Computed values

[r2SCAN+rVV10] SnTi2O5 (P-3, no. 147): volume of the conventional unit cell (48 atoms) = 634.1 Å³, volume per atom = 13.21 Å³
[r2SCAN+rVV10] rhodium diselenide (Fd-3m, no. 227): volume of the conventional unit cell = 997.4 Å³, number of atoms in the cell = 48
[EAM (force field)] Ag2Al (Pnma): volume of the conventional unit cell (12 atoms) = 201.4 Å³
[rev-vdW-DF2] ordered MoS0.5Te1.5 (Pmn2_1, no. 31): volume of the conventional unit cell = 282.8 Å³, number of atoms in the cell = 12
[MACE-MPA-0 (machine-learned potential)] GaRuZn (Cmcm, no. 63): volume of the conventional unit cell = 170.8 Å³, number of formula units Z = 4, volume per atom = 14.24 Å³
[r²SCAN] Au4LiNa2 (R-3m, no. 166): volume of the conventional unit cell (hexagonal axes, 21 atoms) = 422.7 Å³
[HISS] Mn3Pt (Pm-3m) (remark: doubtful): volume of the conventional unit cell = 65.96 Å³, number of atoms in the cell = 4
[HSE] SnZnCu2S2Se2 (C2, no. 5): volume of the conventional unit cell = 348.1 Å³, number of atoms in the cell = 16
[MACE-MPA-0 (a learned potential that was trained on PBE), at its own relaxed structure and not DFT's] AlTiNi2 (Fm-3m, no. 225): volume of the conventional unit cell = 203.2 Å³, number of atoms in the cell = 16, volume per atom = 12.70 Å³
[MS2] D022 niobium trialuminide: volume of the conventional unit cell (8 atoms) = 126.0 Å³, volume per atom = 15.75 Å³
[HISS] PtNb (P4/mmm, no. 123): volume of the conventional unit cell = 31.73 Å³, number of atoms in the cell = 2
[r²SCAN] CoTmSi (Pnma, no. 62): volume of the conventional unit cell = 192.2 Å³, number of formula units Z = 4, volume per atom = 16.02 Å³
[GGA-PBE] SnCo4V4Si3 (P-43m, no. 215): volume of the conventional unit cell = 168.0 Å³, number of formula units Z = 1
[rVV10] Al2Cd2S2Se3 (P-3m1, no. 164): volume of the conventional unit cell = 217.2 Å³, number of formula units Z = 1
[GGA-PBEsol] In5AlN3As3 (P31m): volume of the conventional unit cell = 241.6 Å³, number of formula units Z = 1
[WC] matlockite-type SrFCl (P4/nmm): volume of the conventional unit cell = 115.5 Å³, number of atoms in the cell = 6
[GGA-PBEsol] WNb2CN2 (C2): volume of the conventional unit cell (12 atoms) = 126.7 Å³
[GGA-PBEsol] BiFe2Ta2Sb (P-4m2, no. 115): volume of the conventional unit cell = 105.2 Å³, number of formula units Z = 1
[MACE-MPA-0 (machine-learned potential)] SnMgK2S4 (I-42m, no. 121): volume of the conventional unit cell = 420.0 Å³, number of formula units Z = 2
[HSE06+D3] Fe2BaSe3 (Pnma, no. 62): volume of the conventional unit cell = 581.5 Å³, number of formula units Z = 4
[r²SCAN] NiRh2W (Amm2, no. 38): volume of the conventional unit cell = 213.3 Å³, number of formula units Z = 4
[r2SCAN+rVV10] YLa2O3 (P-3m1, no. 164): volume of the conventional unit cell (Z = 1) = 94.74 Å³, volume per atom = 15.79 Å³
[r²SCAN] GaAlP2 (R3m): volume of the conventional unit cell (hexagonal axes) = 244.7 Å³, number of formula units Z = 3
[HSE12s] Ag2Au6Sn (Imm2): volume of the conventional unit cell (18 atoms) = 327.1 Å³
[MACE-MPA-0 (machine-learned potential)] ordered Sn0.5Ge0.5Se0.5Te0.5 (P4mm, no. 99): volume of the conventional unit cell (4 atoms) = 114.3 Å³, volume per atom = 28.56 Å³
[GGA-PBEsol] FeCoPdNi (Pmmm): volume of the conventional unit cell (Z = 1) = 47.22 Å³
[r²SCAN] scheelite LuNbO4 (I41/a): volume of the conventional unit cell = 285.1 Å³, number of formula units Z = 4, volume per atom = 11.88 Å³
[BLYP] rock-salt hafnium monocarbide: volume of the conventional unit cell (8 atoms) = 103.7 Å³
[r2SCAN+U] Co2SrGeO6 (I4mm, no. 107): volume of the conventional unit cell = 260.0 Å³, number of formula units Z = 2
[GGA-PBEsol] ordered In0.5Ga0.5As0.5P0.25Sb0.25 (Cmm2, no. 35): volume of the conventional unit cell (16 atoms) = 417.6 Å³, volume per atom = 26.10 Å³
[LDA] perovskite potassium magnesium trifluoride (Pm-3m, no. 221): volume of the conventional unit cell (5 atoms) = 59.95 Å³
[r2SCAN+rVV10] LaLiO2 (I4_1/amd, no. 141): volume of the conventional unit cell = 252.2 Å³, number of formula units Z = 4, volume per atom = 15.76 Å³